Calculated properties

Ti<sub>2</sub>GaC(0001)/YScO<sub>3</sub>(100) Schottky contact; r2SCAN+rVV10 with HSE06 band edges (remark: this method failed a lab check: a barrier's change between two metals on one substrate); n-type barrier height 1.62 eV; p-type barrier height 4.68 eV
HfOs<sub>2</sub> [P6<sub>3</sub>/mmc]; r2SCAN; partial DOS of Hf 5d states at E<sub>F</sub> per eV and Hf atom 0.65; partial DOS of Os 5d states at E<sub>F</sub> per eV and Os atom 0.85
Na3BiSc2Se6 [C2/m]; HSE06; calculated band gap 2.80 eV
RaGa<sub>2</sub>I<sub>8</sub> [C2/m]; r2SCAN+rVV10; formation energy from the elements -0.94 eV per atom
AgAuZn2 [P4/mmm]; r2SCAN; (ρλ)_max (worst transport axis) 9.54 ×10⁻¹⁶ Ω m²
Sr<sub>2</sub>PdAu<sub>3</sub>Zn<sub>4</sub> [P-4m2]; r2SCAN; shortest Au–Zn bond length 2.56 Å; shortest Pd–Zn bond length 2.57 Å; shortest Sr–Pd bond length 3.36 Å
CaZnAgIn [F-43m], using the CaAuAgIn cell parameters; PBEsol; DOS within ~0.2 eV of E<sub>F</sub> 0.337 states/eV per atom; average Fermi velocity 8.840 10⁵ m/s
Pt4AlSi3 [Pm]; r2SCAN; average QTAIM charge of Pt -1.40 e; average QTAIM charge of Al 2.16 e; average QTAIM charge of Si 1.15 e
mitrofanovite Pt<sub>3</sub>Te<sub>4</sub>, substitutional yttrium impurity at the platinum site (Y<sub>Pt</sub>) (next to 6 Te), 1 out of 21; PET-OMAD-S (machine-learned potential); substitution energy -0.76 eV
Pt(111)/Zn<sub>2</sub>PN<sub>3</sub>(100); r2SCAN+rVV10; minimum distance across the interface d<sub>min</sub> 2.18 Å; interfacial dipole 1.64 eV
SiZrBO<sub>x</sub>N<sub>y</sub> glass (Si:Zr:B = 70:18:12, O:N = 32:68); r2SCAN+rVV10 (remark: a learned potential made the glass); dens. 3.339 g/cc; elastic modulus 157.171 GPa; average cation coordination 4.169; bond length averaged over all bonds 1.802 Å; energy of formation ΔE<sub>f</sub> -1.699 eV per atom
cubic La(100)/Bi<sub>2</sub>MoO<sub>6</sub>(100) Schottky contact; r2SCAN+rVV10 with HSE06 band edges (remark: this method failed a lab check: a barrier's change between two metals on one substrate); n-type barrier height -0.01 eV; p-type barrier height 3.05 eV
Co<sub>2</sub>NiCu<sub>3</sub> [P3m1]; PBEsol; calculated band gap 0.00 eV
TlCrMoF<sub>6</sub> [C2/c]; r2SCAN+U; total magnetic moment per atom 0.00 μB per atom
YSi(010)/Bi<sub>2</sub>In<sub>4</sub>S<sub>9</sub>(101); r2SCAN+rVV10; minimum distance across the interface d<sub>min</sub> 2.68 Å; interfacial dipole -0.80 eV
USb<sub>2</sub>O<sub>6</sub> [C2/m], electrons as charge carriers; r2SCAN with spin–orbit coupling (remark: The undoped crystal's own electrons and holes change the coefficient by 10 μV/K or more up to 10¹⁹ per cm³ at 900 K, and the second set's often at heavier doping and lower temperature too. Those values, of which some even have their sign reversed, hang on the gap, and on giving electrons and holes the same relaxation time. r2SCAN usually makes a gap too narrow. HSE06 gives these bands a gap of 2.43 eV; The electrons are so heavy that they may hop rather than move in bands, which the calculation assumes); S (600 K, doping 1e+18 cm⁻³) -829 μV/K; S (600 K, doping 1e+19 cm⁻³) -633 μV/K; S (600 K, doping 1e+20 cm⁻³) -434 μV/K; S (600 K, doping 1e+21 cm⁻³) -232 μV/K